cubic ordered Cd0.125Zn0.875Se (F-43m) | r²SCAN | average linear thermal expansion coefficient at room temperature: 7.8 ppm/°C | mean coefficient of linear thermal expansion from 300 to 1000 K: 8.3 ppm/°C | mean linear CTE at room temperature (full QHA): 8.1 ppm/°C | Grüneisen parameter γ at room temperature: 0.87 | thermal pressure coefficient γV at room temperature: 1.5 MPa/K | zero-point volume expansion: 0.39 % of volume
orthorhombic CaGe2O5 | r²SCAN | average linear thermal expansion coefficient at room temperature: 7.1 ppm/°C | mean coefficient of linear thermal expansion from 300 to 1000 K: 8.7 ppm/°C | mean linear CTE at room temperature (full QHA): 7.2 ppm/°C | Grüneisen parameter γ at room temperature: 1.21 | thermal pressure coefficient γV at room temperature: 3.3 MPa/K | zero-point volume expansion: 0.83 % of volume